Simulation summary

Formula & Symmetry & Theory & Ratio of absorption cross-section to particle volume for a small sphere suspended in water at wavelengths of 400 to 700 nm [μm²/μm³] & Ratio of absorption cross-section to particle volume for a small sphere suspended in water at wavelengths of 700 to 1350 nm [μm²/μm³] \\
\hline
lanthanum rhodium tin phosphide LaRh$_{5}$SnP$_{2}$ & P4/mmm & DFT (r2SCAN) & 16 & 5.7 \\
La2YC6 & C2/m & DFT (r2SCAN) & 61 & 4.3 \\